[rev-vdW-DF2] Sn3SSe2Te3 in P3m1: density of states within about 0.2 eV of the Fermi level = 0.518 states/eV per atom
[SCAN+rVV10] YTiRu2 in P4/mmm: density of states within about 0.2 eV of the Fermi level = 0.413 states/eV per atom, mean Fermi velocity = 6.705 10⁵ m/s
[HSE] Sr2YS3 in P-3m1, on the lattice of Ca2YS3: density of states within about 0.2 eV of the Fermi level = 0.196 states/eV per atom
[GGA-PBEsol] Nb2Mo3 in R-3m: density of states within about 0.2 eV of the Fermi level = 0.564 states/eV per atom, shear modulus (Hill average) = 94.03 GPa, Young's modulus (Hill average) = 249.5 GPa, elastic constant C11 = 362.5 GPa, elastic constant C12 = 170.5 GPa, elastic constant C13 = 192.2 GPa
[TPSS] Ba3GaO in Pm-3m, on the lattice of Ca3GaO: density of states within about 0.2 eV of the Fermi level = 0.759 states/eV per atom
[HSE] zirconium monosulfide in P4/nmm: density of states within about 0.2 eV of the Fermi level = 0.546 states/eV per atom
[r²SCAN] CaPdCuGa in R3m, (11-20) surface, 17.1 Å film: density of states within about 0.2 eV of the Fermi level = 0.461 states/eV per atom
[GGA-PBEsol] Ru2RhAl in P2/m: density of states within about 0.2 eV of the Fermi level = 1.060 states/eV per atom, mean Fermi velocity = 3.379 10⁵ m/s, shear modulus (Hill average) = 107.8 GPa, Young's modulus (Hill average) = 284.7 GPa, Drude plasma energy (mean over directions) = 6.086 eV, resistivity times mean free path, ρλ (mean over directions) = 6.477 10⁻¹⁶ Ω m²
[PBEsol+SOC] Li2WF6 in P312: density of states within about 0.2 eV of the Fermi level = 0.994 states/eV per atom
[GGA-PBEsol] Ge2MnReO6 in Fm-3m (remark: doubtful): density of states within about 0.2 eV of the Fermi level = 0.470 states/eV per atom, spin polarisation near the Fermi level = 11.58 %, largest spin moment on one atom = 2.525 μB
[HSEsol] Sc4TiIr5(1 1 0) surface in P4/mmm, 4.4 Å film (remark: doubtful): density of states within about 0.2 eV of the Fermi level = 0.382 states/eV per atom
[vdW-DF3-opt2] WC-type niobium mononitride: density of states within about 0.2 eV of the Fermi level = 0.120 states/eV per atom
[GGA-PBEsol] dinickel boride in I4/mcm, +2.25% shear strain between [001] and [100]: density of states within about 0.2 eV of the Fermi level = 0.611 states/eV per atom, energy relative to the unstrained cell = 1.316 meV/atom, shear stress = 2.201 GPa
[rMS-RPBEl] Cu2Ag7 in P-31m, at 6 GPa: density of states within about 0.2 eV of the Fermi level = 0.234 states/eV per atom
[LAK] B3N in Cmmm: density of states within about 0.2 eV of the Fermi level = 0.119 states/eV per atom
[HSE] ScZrN in P-6m2, +1.5% biaxial strain in the (11-20) plane, other dimensions held: density of states within about 0.2 eV of the Fermi level = 0.229 states/eV per atom, energy relative to the unstrained cell = 6.627 meV/atom, mean in-plane stress, positive in tension = 4.343 GPa
[SOGGA] MgYPd, slab cut parallel to the (001) plane, about 13 Å thick (on the ordered crystal's own axes), with Lu for the outermost Y: density of states within about 0.2 eV of the Fermi level = 0.732 states/eV per atom
[optB88-vdW] PtSbSe in Pmn2_1: density of states within about 0.2 eV of the Fermi level = 0.497 states/eV per atom
[WC] GeSiC in Imm2, +3% uniaxial strain along [100], other dimensions held: density of states within about 0.2 eV of the Fermi level = 0.068 states/eV per atom
[r²SCAN] Ba4Sr3Ca2(0 1 0) surface in C2/m, 13.3 Å film: density of states within about 0.2 eV of the Fermi level = 1.472 states/eV per atom
[GGA-PBEsol] LaMo2Ga2C in P4/mmm: density of states within about 0.2 eV of the Fermi level = 0.469 states/eV per atom, shear modulus (Hill average) = 98.78 GPa, Young's modulus (Hill average) = 245.1 GPa, elastic constant C11 = 360.9 GPa, elastic constant C12 = 81.07 GPa, elastic constant C13 = 85.97 GPa
[r²SCAN] WAs in Pnma: density of states within about 0.2 eV of the Fermi level = 0.401 states/eV per atom
[DFT-LDA] Ta3Au2 in I4/mmm: density of states within about 0.2 eV of the Fermi level = 0.618 states/eV per atom
[DFT-LDA] TaMo5 in Cmmm: density of states within about 0.2 eV of the Fermi level = 0.516 states/eV per atom